- Yb4MgPd (F-43m): r²SCAN Pd quadrupolar coupling constant C$_{Q}$ (absolute value) 105 MHz, highest nuclear quadrupole resonance frequency of palladium 31.6 MHz
- CaMgBi$_{2}$ (I4/mmm): r2SCAN+rVV10 Mg quadrupolar coupling constant C$_{Q}$ (absolute value) 0.514 MHz, highest nuclear quadrupole resonance frequency of magnesium 0.154 MHz
- Li$_{2}$ScSbSe$_{4}$ (P2/m): r²SCAN Sb quadrupolar coupling constant C$_{Q}$ (absolute value) 24.7 MHz, highest nuclear quadrupole resonance frequency of antimony 7.41 MHz
- Rb2Mn2C12O12·2H2O (P21/c): r2SCAN+rVV10 Mn quadrupolar coupling constant C$_{Q}$ (absolute value) 28.7 MHz, highest nuclear quadrupole resonance frequency of manganese 8.11 MHz
- BaGa$_{2}$Ge$_{2}$ (Cmcm): r²SCAN Ga quadrupolar coupling constant C$_{Q}$ (absolute value) 13.5 MHz, highest nuclear quadrupole resonance frequency of gallium 7.42 MHz, principal component of the electric field gradient at the germanium site 4.55 ×10²¹ V/m², Ge quadrupolar asymmetry parameter η$_{Q}$ 0.32, Ge quadrupolar coupling constant C$_{Q}$ (absolute value) 21.5 MHz, highest nuclear quadrupole resonance frequency of germanium 3.56 MHz
- Sr$_{2}$Pt$_{4}$GaSi$_{3}$ (P$\bar{4}$m2): r²SCAN Ga quadrupolar coupling constant C$_{Q}$ (absolute value) 8.92 MHz, highest nuclear quadrupole resonance frequency of gallium 4.46 MHz
- HfNbMo$_{4}$ (Cmmm): r²SCAN Nb quadrupolar coupling constant C$_{Q}$ (absolute value) 4.54 MHz, highest nuclear quadrupole resonance frequency of niobium 0.743 MHz
- CsRb$_{2}$PaS$_{4}$ (C2/m): r2SCAN+rVV10 Rb quadrupolar coupling constant C$_{Q}$ (absolute value) 9.04 MHz, highest nuclear quadrupole resonance frequency of rubidium 4.71 MHz, principal component of the electric field gradient at the protactinium site 31.8 ×10²¹ V/m², Pa quadrupolar asymmetry parameter η$_{Q}$ 0.65
- UV$_{2}$O$_{6}$ (P$\bar{3}$1m): r2SCAN+U O quadrupolar coupling constant C$_{Q}$ (absolute value) 1.97 MHz, highest nuclear quadrupole resonance frequency of oxygen 0.537 MHz
- V$_{6}$CoAu (Pm$\bar{3}$): r²SCAN Co quadrupolar coupling constant C$_{Q}$ (absolute value) 7.23 MHz, highest nuclear quadrupole resonance frequency of cobalt 1.55 MHz
- Hf2ZrSnN (Cmcm): r²SCAN N quadrupolar coupling constant C$_{Q}$ (absolute value) 0.433 MHz, highest nuclear quadrupole resonance frequency of nitrogen 0.425 MHz
- KCuSnCl6 (P-31c): r2SCAN+rVV10 Cl quadrupolar coupling constant C$_{Q}$ (absolute value) 31.2 MHz, highest nuclear quadrupole resonance frequency of chlorine 16.1 MHz
- Ba$_{2}$Pd$_{2}$Zn$_{15}$ (R$\bar{3}$m): r²SCAN Pd quadrupolar coupling constant C$_{Q}$ (absolute value) 23.1 MHz, highest nuclear quadrupole resonance frequency of palladium 6.93 MHz
- Ta2Ni3B2 (Cmmm): r²SCAN B quadrupolar coupling constant C$_{Q}$ (absolute value) 0.114 MHz, highest nuclear quadrupole resonance frequency of boron 0.061 MHz
- BaSrRu2Ge2 (P4mm): r²SCAN Sr quadrupolar coupling constant C$_{Q}$ (absolute value) 0.881 MHz, highest nuclear quadrupole resonance frequency of strontium 0.147 MHz, principal component of the electric field gradient at the ruthenium site 7.26 ×10²¹ V/m², Ru quadrupolar asymmetry parameter η$_{Q}$ 0.05, Ru quadrupolar coupling constant C$_{Q}$ (absolute value) 80.7 MHz, highest nuclear quadrupole resonance frequency of ruthenium 24.2 MHz
- ZrI$_{2}$Br (Cmcm): r2SCAN+rVV10 I quadrupolar coupling constant C$_{Q}$ (absolute value) 281 MHz, highest nuclear quadrupole resonance frequency of iodine 75.3 MHz, principal component of the electric field gradient at the bromine site -9.74 ×10²¹ V/m², Br quadrupolar asymmetry parameter η$_{Q}$ 0.67, Br quadrupolar coupling constant C$_{Q}$ (absolute value) 72.7 MHz, highest nuclear quadrupole resonance frequency of bromine 39.0 MHz
- Ba2NiAsN (P4/mmm): r²SCAN Ni quadrupolar coupling constant C$_{Q}$ (absolute value) 10.7 MHz, highest nuclear quadrupole resonance frequency of nickel 5.35 MHz, principal component of the electric field gradient at the arsenic site 25.6 ×10²¹ V/m², As quadrupolar asymmetry parameter η$_{Q}$ 0.00, As quadrupolar coupling constant C$_{Q}$ (absolute value) 193 MHz, highest nuclear quadrupole resonance frequency of arsenic 96.4 MHz
- TaVSn (Cmcm): r²SCAN V quadrupolar coupling constant C$_{Q}$ (absolute value) 4.72 MHz, highest nuclear quadrupole resonance frequency of vanadium 0.997 MHz, principal component of the electric field gradient at the tin site 2.71 ×10²¹ V/m², Sn quadrupolar asymmetry parameter η$_{Q}$ 0.63
- Tl$_{2}$CuCrBr$_{6}$ (Fm$\bar{3}$m): r2SCAN+U+rVV10 Br quadrupolar coupling constant C$_{Q}$ (absolute value) 232 MHz, highest nuclear quadrupole resonance frequency of bromine 116 MHz
- Na$_{2}$Mg$_{2}$WO$_{6}$ (C2/m): r²SCAN Mg quadrupolar coupling constant C$_{Q}$ (absolute value) 4.37 MHz, highest nuclear quadrupole resonance frequency of magnesium 1.30 MHz, principal component of the electric field gradient at the tungsten site 14.1 ×10²¹ V/m², W quadrupolar asymmetry parameter η$_{Q}$ 0.11
- V5Ga2Ge (I4/mcm): r²SCAN Ge quadrupolar coupling constant C$_{Q}$ (absolute value) 10.3 MHz, highest nuclear quadrupole resonance frequency of germanium 1.72 MHz
- CuScGeTe$_{3}$ (Cmcm): r2SCAN+rVV10 Sc quadrupolar coupling constant C$_{Q}$ (absolute value) 6.85 MHz, highest nuclear quadrupole resonance frequency of scandium 1.37 MHz, principal component of the electric field gradient at the germanium site -1.68 ×10²¹ V/m², Ge quadrupolar asymmetry parameter η$_{Q}$ 0.91, Ge quadrupolar coupling constant C$_{Q}$ (absolute value) 7.97 MHz, highest nuclear quadrupole resonance frequency of germanium 1.23 MHz
- CrZnAl$_{2}$ (I$\bar{4}$m2): r²SCAN Zn quadrupolar coupling constant C$_{Q}$ (absolute value) 6.06 MHz, highest nuclear quadrupole resonance frequency of zinc 1.82 MHz
- MnVAsO$_{6}$ (P$\bar{3}$1c): r2SCAN+U V quadrupolar coupling constant C$_{Q}$ (absolute value) 3.31 MHz, highest nuclear quadrupole resonance frequency of vanadium 0.709 MHz, principal component of the electric field gradient at the arsenic site 0.119 ×10²¹ V/m², As quadrupolar asymmetry parameter η$_{Q}$ 0.00, As quadrupolar coupling constant C$_{Q}$ (absolute value) 0.898 MHz, highest nuclear quadrupole resonance frequency of arsenic 0.449 MHz